DFT results

1. tetragonal ditantalum silicide (Ta₂Si) in I4/mcm: r²SCAN zz component of the Ta electric-field-gradient tensor in its principal axis system 10.7 ×10²¹ V/m², EFG asymmetry parameter η at the Ta site 0.05, unsigned quadrupole coupling constant (QCC) of Ta 819 MHz, highest Ta NQR frequency 175 MHz, zz component of the Si electric-field-gradient tensor in its principal axis system 4.05 ×10²¹ V/m², EFG asymmetry parameter η at the Si site 0.00
2. tetragonal MgMnPd₆ in P4/mmm: r²SCAN zz component of the Mg electric-field-gradient tensor in its principal axis system 0.01 ×10²¹ V/m², zz component of the Mn electric-field-gradient tensor in its principal axis system -0.22 ×10²¹ V/m², EFG asymmetry parameter η at the Mn site 0.00, unsigned quadrupole coupling constant (QCC) of Mn 1.74 MHz, highest Mn NQR frequency 0.523 MHz
3. tetragonal MgAl₂Te₄ in I-4: r²SCAN+rVV10 zz component of the Mg electric-field-gradient tensor in its principal axis system 0.29 ×10²¹ V/m², EFG asymmetry parameter η at the Mg site 0.00, unsigned quadrupole coupling constant (QCC) of Mg 1.40 MHz, highest Mg NQR frequency 0.419 MHz, zz component of the Te electric-field-gradient tensor in its principal axis system -24.3 ×10²¹ V/m², EFG asymmetry parameter η at the Te site 0.76
4. monoclinic CaFeGe₂O₆ in P2₁/c: r²SCAN+U zz component of the Ca electric-field-gradient tensor in its principal axis system -3.28 ×10²¹ V/m², EFG asymmetry parameter η at the Ca site 0.19, unsigned quadrupole coupling constant (QCC) of Ca 3.23 MHz, highest Ca NQR frequency 0.690 MHz, zz component of the Fe electric-field-gradient tensor in its principal axis system 16.4 ×10²¹ V/m², EFG asymmetry parameter η at the Fe site 0.39
5. hexagonal Zr₃Ti₂Ga₃ in P6₃/mcm: r²SCAN zz component of the Zr electric-field-gradient tensor in its principal axis system -5.41 ×10²¹ V/m², EFG asymmetry parameter η at the Zr site 0.26, unsigned quadrupole coupling constant (QCC) of Zr 23.0 MHz, highest Zr NQR frequency 6.81 MHz, zz component of the Ti electric-field-gradient tensor in its principal axis system -2.10 ×10²¹ V/m², EFG asymmetry parameter η at the Ti site 0.00
6. monoclinic CoNi₂Pt₈ in C2/m: r²SCAN zz component of the Co electric-field-gradient tensor in its principal axis system -2.53 ×10²¹ V/m², EFG asymmetry parameter η at the Co site 0.57, unsigned quadrupole coupling constant (QCC) of Co 25.7 MHz, highest Co NQR frequency 5.31 MHz, zz component of the Ni electric-field-gradient tensor in its principal axis system 4.56 ×10²¹ V/m²
7. monoclinic C₁₀H₁₄O₂ in P2₁/c: r²SCAN+rVV10 zz component of the O electric-field-gradient tensor in its principal axis system 17.4 ×10²¹ V/m², EFG asymmetry parameter η at the O site 0.74, unsigned quadrupole coupling constant (QCC) of O 10.8 MHz, highest O NQR frequency 2.98 MHz
8. hexagonal Sc₆IrTe₂ in P-62m: r²SCAN zz component of the Te electric-field-gradient tensor in its principal axis system -8.08 ×10²¹ V/m², EFG asymmetry parameter η at the Te site 0.00
9. monoclinic Tl₂CeBiSe₄ in P2/m: r²SCAN+rVV10 zz component of the Bi electric-field-gradient tensor in its principal axis system 6.92 ×10²¹ V/m², EFG asymmetry parameter η at the Bi site 0.62, unsigned quadrupole coupling constant (QCC) of Bi 70.6 MHz, highest Bi NQR frequency 11.4 MHz
10. monoclinic WTeO₆ in P2₁/c: r²SCAN zz component of the W electric-field-gradient tensor in its principal axis system -2.01 ×10²¹ V/m², EFG asymmetry parameter η at the W site 0.30, zz component of the Te electric-field-gradient tensor in its principal axis system -1.01 ×10²¹ V/m², EFG asymmetry parameter η at the Te site 0.70
11. KMo2Br11 in P-1: r²SCAN+U+rVV10 zz component of the K electric-field-gradient tensor in its principal axis system 0.45 ×10²¹ V/m², EFG asymmetry parameter η at the K site 0.58, unsigned quadrupole coupling constant (QCC) of K 0.655 MHz, highest K NQR frequency 0.345 MHz
12. orthorhombic Ce₃NiPt₂Pb₂Sn in Amm2: r²SCAN zz component of the Pb electric-field-gradient tensor in its principal axis system 21.3 ×10²¹ V/m², EFG asymmetry parameter η at the Pb site 0.54